| Crystal | Symmetry | Functional | Result |
|---|---|---|---|
| ordered Cd0.75Zn0.25O | #215 | HSEsol | volume of the conventional unit cell (8 atoms) 116.9 Å³ |
| Pt2NiTi3 | #160 | HSE | volume of the conventional unit cell (hexagonal axes, Z = 3) 317.8 Å³ |
| PtCu2 | #139 | SevenNet-l3i5 (machine-learned potential) | volume of the conventional unit cell 79.38 Å³; number of formula units Z 2; volume per atom 13.23 Å³ |
| Li4CoN2 | Immm | HSE | volume of the conventional unit cell (14 atoms) 177.1 Å³ |
| CaMgGe | #216 | r²SCAN | volume of the conventional unit cell 308.8 Å³; number of atoms in the cell 12 |
| KSbO3 | R-3 | GGA-PBEsol | volume of the conventional unit cell (hexagonal axes, Z = 6) 464.1 Å³ |
| SnGe2Sb2S6 | #160 | rev-vdW-DF2 | volume of the conventional unit cell (hexagonal axes, Z = 3) 767.5 Å³ |
| ZrSnF6 | #148 | r2SCAN+rVV10 | volume of the conventional unit cell (hexagonal axes, Z = 3) 396.2 Å³ |
| BaAcGe3 | #69 | HSE | volume of the conventional unit cell (40 atoms) 1247 Å³ |
| GeSnSe2 | Pma2 | rev-vdW-DF2 | volume of the conventional unit cell 207.6 Å³; number of atoms in the cell 8 |
| PtCoFe6 | #166 | PET-OMat-S (machine-learned potential) | volume of the conventional unit cell (hexagonal axes, Z = 3) 295.2 Å³ |
| Mo2RhCo | #123 | OFR2 | volume of the conventional unit cell (Z = 1) 53.79 Å³ |
| CuPSe | #62 | PET-MAD-S 1.6 (machine-learned potential) | volume of the conventional unit cell (12 atoms) 232.4 Å³; volume per atom 19.36 Å³ |
| CdSc2SnO6 | P-6m2 | GGA-PBEsol | volume of the conventional unit cell 131.6 Å³; number of atoms in the cell 10 |
| Zr2Zn3Al | Pmm2 | r²SCAN | volume of the conventional unit cell (6 atoms) 103.3 Å³; volume per atom 17.22 Å³ |
| Ta12Cu3Ni | I4/mmm | MACE-MPA-0 (machine-learned potential) | volume of the conventional unit cell 531.7 Å³; number of formula units Z 2 |